First-principles data

| Compound | Symmetry | Theory | First-step H₂ uptake by mass [%] |
|---|---|---|---|
| Sc₂Ni₂Sn | Cmmm | r2SCAN meta-GGA | 0.41 |